When a Ga-for-W substitution in tungstenite (WS$_{2}$) (space group P6$_{3}$/mmc) is calculated with HSE06 (remark: further charges may be stable), the (-1/0) level relative to the valence band maximum is 0.50 eV.
We ran r2SCAN on Zr$_{3}$Pd$_{3}$Al$_{2}$ (space group P6$_{3}$/mcm) and found that its intensity reflection coefficient at 450 nm is 53 %, its intensity reflection coefficient at 550 nm is 57 %, its intensity reflection coefficient at 633 nm is 57 % and its intensity reflection coefficient at 650 nm is 56 %.
When Cs2LiFeH6 (space group P-3m1) is calculated with r2SCAN, the E above hull is 0.0 meV atom⁻¹, the cohesive energy of the solid is 2.44 eV/atom and the density ρ is 3.48 g/cm³.
When Mg8Ag2In (space group Imm2) is calculated with r2SCAN, the K$_{0}$ is 49 GPa.
We ran PBEsol on a Cd-for-Ag substitution in MgAg$_{2}$In (space group Fm$\bar{3}$m) (site fraction 1/16) and found that its substitutional energy is 0.57 eV.
We ran r2SCAN on Ca$_{5}$Al$_{2}$Sb (space group I4/mcm) (remark: metallic, and in good metals electrons carry most of the heat) and found that its ratio of bulk to shear moduli (K/G) is 1.63, its speed of sound (longitudinal) is 4.83 km/s, its v$_{t}$ is 2.81 km/s, its v$_{m}$ is 3.11 km/s, its Debye temperature is 296 K and its minimum lattice thermal conductivity is 0.59 W/m-K.
We ran r2SCAN+rVV10 on a ZrMo$_{2}$(111)/Bi$_{2}$Se$_{3}$(0001) stack (remark: this method failed a lab check: work of separation) and found that its work of separation (WoS) is 2.66 J m-2.
When a Sr monovacancy in Sr$_{2}$Sc$_{2}$(B$_{2}$O$_{5}$)(BO$_{3}$)$_{2}$ (space group P$\bar{1}$) (under the most favorable growth conditions for the defect) is calculated with r2SCAN with HSE06 band edges (remark: further charges may be stable), the formation energy E$_{f}$ of the defect with charge -1 for a Fermi level at the top of the valence band is 4.93 eV and the formation energy E$_{f}$ of the defect with charge -2 for a Fermi level at the top of the valence band is 6.88 eV.
When SrP (space group P-6m2) is calculated with optB86b-vdW, the calculated direct gap E$_{g}$,dir is 1.110 eV.
We ran r2SCAN on CuCr$_{4}$Se$_{8}$ (space group F$\bar{4}$3m) and found that its electric field gradient V$_{zz}$ at Cu is 0.00 ×10²¹ V/m², its electric field gradient V$_{zz}$ at Cr is 0.71 ×10²¹ V/m², its asymmetry parameter η of the Cr EFG tensor is 0.00, its Cr quadrupolar coupling constant C$_{Q}$ (absolute value) is 2.56 MHz and its highest ν$_{NQR}$(Cr) is 1.28 MHz.
When Cs$_{2}$KInBi$_{2}$ (space group Ibam) is calculated with r2SCAN+rVV10, the electric field gradient V$_{zz}$ at Bi is -60.9 ×10²¹ V/m², the asymmetry parameter η of the Bi EFG tensor is 0.09, the Bi quadrupolar coupling constant C$_{Q}$ (absolute value) is 621 MHz and the highest ν$_{NQR}$(Bi) is 104 MHz.
We ran PBEsol+DMFT on V2CrN (space group P63/mmc) (on the lattice of Ti2CrN) and found that its largest long-lived d-shell local moment in the paramagnetic state is 4.238 Bohr magnetons and its maximum short-time (τ = 0) d-shell moment is 4.357 Bohr magnetons.
We ran r2SCAN+rVV10 on BaHI$_{2}$ (space group C2/m) and found that its average volume of barium atoms by Bader partitioning is 29.3 Å^3, its average volume of hydrogen atoms by Bader partitioning is 8.1 Å^3 and its average volume of iodine atoms by Bader partitioning is 57.4 Å^3.
We ran r2SCAN on Y$_{3}$AuIn$_{2}$ (space group P4/mmm) and found that its average partial charge on yttrium by Bader partitioning is 1.54 e, its average partial charge on gold by Bader partitioning is -1.81 e and its average partial charge on indium by Bader partitioning is -1.40 e.
We ran HSE06 on Cr$_{4}$OF$_{11}$ (space group P1) and found that its calculated energy gap is 2.70 eV.
We ran r2SCAN on FeCo$_{3}$ (space group P4/mmm) and found that its average partial charge on iron by Bader partitioning is 0.18 e and its average partial charge on cobalt by Bader partitioning is -0.06 e.
We ran r2SCAN+rVV10 with HSE06 band edges on CsF(110)/Ba$_{2}$ZnSb$_{2}$(010) and found that its hole barrier from the film into the substrate is -6.08 eV and its electron barrier from the substrate into the film is 0.651 eV.
We ran rVV10 on argyrodite-type Ag$_{8}$SiS$_{6}$ (space group Pna2$_{1}$) (remark: it relaxed far from the starting structure) and found that its formation energy per atom is -0.21 eV/atom.
When UCo$_{5}$ (space group R$\bar{3}$m) is calculated with r2SCAN, the real part of the dielectric constant at a wavelength of 633 nm is -1.4 and the ε$_{2}$ at 633 nm is 29.
When C40 VSi2 (space group P6222) (+2.4% uniaxial strain along [11-20]) is calculated with PBEsol (remark: without LO-TO splitting), the ω$_{max}$(Γ) is 427 1/cm.
We ran r2SCAN on SrCaZnP$_{2}$ (space group Cmc2$_{1}$) and found that its u$_{rms}$(Sr) along a at 298 K is 0.092 Å, its √⟨u_b²⟩ of Sr at 298 K is 0.093 Å, its rms thermal displacement of Sr atoms parallel to c at 298 K is 0.125 Å, its u$_{rms}$(Ca) along a at 298 K is 0.089 Å, its √⟨u_b²⟩ of Ca at 298 K is 0.103 Å and its rms thermal displacement of Ca atoms parallel to c at 298 K is 0.085 Å.
When La$_{2}$CoPdO$_{6}$ (space group R$\bar{3}$) is calculated with r2SCAN+U, the minimum Pd–O interatomic distance is 2.01 Å, the minimum Co–O interatomic distance is 2.04 Å and the minimum La–O interatomic distance is 2.38 Å.
We ran LAK on TiZr$_{3}$S$_{6}$Se$_{2}$ (space group R$\bar{3}$m) (remark: doubtful: it includes the strain energy of another functional's geometry) and found that its formation energy per atom is -1.65 eV/atom.
When HNiOCl (space group Cm) (spins up-up-down) is calculated with BLYP, the magnetization M is 0.17 Bohr magnetons per atom.